DFT results

With HSE06, we obtain for the (001) surface of CoSn2O5 (Cmcm) (ending in O over SnO, from the bulk band edges) a surface IP of 6.90 eV. With HSE06, we obtain for Ti4AlN3 (P63/mmc) (+3% biaxial strain in the (10-10) plane, other dimensions held) a theoretical bandgap energy of 0.00 eV. Measurements on unstrained Ti4AlN3 (P63/mmc) find a band gap of 0 eV (a metal, no gap). Calculations on scandium(II) oxide (P63/m, no. 176) with r2SCAN yield a real part ε1 of the complex permittivity for 633 nm light of 1.5 and an imaginary part of the dielectric constant at a wavelength of 633 nm of 7.0. With r2SCAN+U, we obtain for the cesium copper oxide CsCuO (I4/mmm, no. 139) (temperature: 300) a largest principal value of the r2SCAN+U BTE lattice thermal conductivity tensor at 300 K of 1.32 W/mK, an orientation-averaged κph at 300 K with all elements monoisotopic (Boltzmann transport, r2SCAN with a Hubbard U correction) of 1.24 W/mK, a r2SCAN+U BTE 4ph share of heat-carrying phonon scattering at T = 300 K of 13.2 %, a thermal-conductivity-weighted median phonon mean free path Λ50 at 300 K (Boltzmann transport, r2SCAN with Hubbard U) of 13.3 nm, a κph,a (300 K, r2SCAN+U BTE) of 1.20 W/mK and a b-axis κL at 300 K from the phonon BTE with r2SCAN+U of 1.20 W/mK. Calculations on NbIrPd intermetallic (Cmcm, no. 63) with r2SCAN yield a volume-normalized absorption cross section of a small nanosphere in water (400–700 nm) of 7.2 μm²/μm³ and a volume-normalized absorption cross section of a small nanosphere in water (700–1350 nm) of 3.6 μm²/μm³. With HSE06 with spin–orbit coupling, we obtain for the In0.0625Ga0.9375As–Al0.0625Ga0.9375As heterointerface on GaAs(001) a barrier height for electrons going from In0.0625Ga0.9375As to Al0.0625Ga0.9375As of 0.113 eV, a barrier height for holes going from In0.0625Ga0.9375As to Al0.0625Ga0.9375As of 0.0687 eV, a theoretical band gap of In0.0625Ga0.9375As of 1.19 eV and a theoretical band gap of Al0.0625Ga0.9375As of 1.37 eV. Calculations on Cu2NdLaO2Te2 (P4mm, no. 99) with r2SCAN yield a principal component of the electric field gradient at the lanthanum site of 9.84 ×10²¹ V/m², an EFG asymmetry (La) of 0.00, an abs(CQ) for La of 49.0 MHz, a highest zero-field quadrupole resonance frequency of the La nuclei of 10.5 MHz, a principal component of the electric field gradient at the copper site of -0.58 ×10²¹ V/m² and an EFG asymmetry (Cu) of 0.05. Calculations on the barium hafnium titanium oxide Ba4HfTi3O12 (I4mm, no. 107) with r2SCAN shifted to the HSE06 gap yield a long-wavelength refractive index of 2.19, an optical dielectric constant of 4.78, a real refractive index (589 nm) of 2.26, a birefringence Δn at long wavelengths of 0.027, an optical birefringence at 589 nm of 0.039 and an Abbe number Vd of 23. Calculations on electron transport in mercury hydroxyfluoride (P212121, no. 19) with HSE06 with spin–orbit coupling yield an absolute Seebeck coefficient S(T = 300 K) at doping level N = 1e+18 cm⁻³ of -415 μV K⁻¹, an absolute Seebeck coefficient S(T = 300 K) at doping level N = 1e+19 cm⁻³ of -224 μV K⁻¹ and an absolute Seebeck coefficient S(T = 300 K) at doping level N = 1e+20 cm⁻³ of -74 μV K⁻¹. With r2SCAN+rVV10 with HSE06 band edges, we obtain for a germanium-on-arsenic substitution in potassium aluminum arsenide K3AlAs2 (P-1, no. 2) (site 2i at 0.3 0.66 0.81) (remark: further charges may be stable) a number of unpaired electrons in the 0 charge state of 1 and a number of unpaired electrons in the -1 charge state of 0.00. Calculations on YCuSb (P-6m2) with r2SCAN yield a total magnetic moment per atom of 0.00 μB/atom. With r2SCAN, we obtain for Ta2Rh4Zn3 intermetallic (C2/m, no. 12) a mean atomic volume of 14.5 Å3/atom.